Simulation summary

| compound | space group | system | method | remark | result |
|---|---|---|---|---|---|
| LaZnSiSb | Pmmn | - | r2SCAN+rVV10 | - | net magnetic moment μ 0.00 μB per atom |
| Sr3AgN | Pm-3m | - | r2SCAN+rVV10 | - | ⟨q_Bader⟩(Sr) 1.28 e; ⟨q_Bader⟩(Ag) -1.80 e; ⟨q_Bader⟩(N) -2.04 e |
| Dy2W3O12 | C2/c | at 600 K | r²SCAN | - | heat-carrier mean free path (median) 5.7 nm; median group velocity of heat-carrying phonons 1.9 km s⁻¹; median τ of heat-carrying phonons 2.8 ps |
| orthorhombic AgZnPS4 | Pna21, #33 | Al atom occupying a Zn lattice site (AlZn) | HSE06 | further charges may be stable | ε(+/−) − Ev 2.55 eV; Ec − ε(+/−) 0.85 eV; ε(−/3−) − Ev 3.29 eV; Ec − ε(−/3−) 0.11 eV |
| orthorhombic BaMgTe2 | Pnma, #62 | Li atom occupying a Mg lattice site (LiMg), in the growth that favours it most | r2SCAN+rVV10 with HSE06 band edges | further charges may be stable | E_form (EF at midgap) -0.32 eV |
| triclinic C8H24Cl2CuN4O8 | P-1, #2 | - | r2SCAN+D3(BJ) | - | a-axis lattice constant 7.605 Å; lattice parameter b 7.868 Å; unit-cell edge length c 8.049 Å; density 1.825 g/cc; mean nearest-neighbor separation 1.192 Å |
| Mg(0001) on LaScO3(100) | - | - | r2SCAN+rVV10 | this method failed a lab check: a work of adhesion's change between two substrates | ideal work of separation (W_sep) 1.00 J/m²; adhesion work (no more than twice the surface energy of the metal) 1.00 J/m²; wetting angle θ 60 ° |
| rhombohedral CaZn3(CO3)4 | R32, #155 | mobile electrons | r2SCAN + spin-orbit coupling | - | S (900 K, doping 1e+18 cm⁻³) -707 uV/K; S (900 K, doping 1e+19 cm⁻³) -509 uV/K; S (900 K, doping 1e+20 cm⁻³) -313 uV/K; S (900 K, doping 1e+21 cm⁻³) -134 uV/K |